1. LiMn2ZrSe6 in P-3m1: r2SCAN+rVV10 magnetic polarization J 0.38 T, spin polarization at the Fermi level 100 %
2. BiScTe₃ in R3m, Te-on-Bi antisite: r2SCAN+rVV10 with HSE06 band edges (remark: further charges may be stable) emission bandwidth at 300 K for hole capture by a center of charge -2 0.31 eV
3. CdHg₄SeTe₄ (010) surface in Imm2, 9.1-Å-thick slab: DFT (LDA) surface electron affinity χ 4.49 eV
4. VMnRuRh in F-43m: DFT (r2SCAN) CIELAB lightness L* 84, redness (a*) 1, colour coordinate b* 0.00, colour coordinate C* (CIELAB) 1
5. MgIn2Ga3 in C2/c: DFT (r2SCAN) ΔE_f 0.03 eV per atom
6. NiSeO3 in Pnma, (100) surface, ending in 2 O over O: r2SCAN+U γ_surf 0.67 J/m2
7. alpha-La₂WO₆: DFT (r2SCAN) (remark: signs depend on the cell's orientation) linear electrooptic coefficient r13 (ionic term) -0.92 pm/V, linear electrooptic coefficient r33 (ionic term) -0.69 pm/V, linear electrooptic coefficient r51 (ionic term) 0.02 pm/V, linear electrooptic coefficient r23 (ionic term) 0.27 pm/V, linear electrooptic coefficient r42 (ionic term) 0.24 pm/V
8. LaScOs in P4/nmm: DFT (PBEsol) lowest optical phonon frequency at Γ (imaginary shown as negative) 67.91 cm-1, basal-plane resistivity due to electron-phonon scattering at 300 K 50.93 μΩ·cm, c-axis electron-phonon resistivity at 300 K 34.25 μΩ·cm, λ_ep 0.379, 300 K electron mean free path 4.797 nm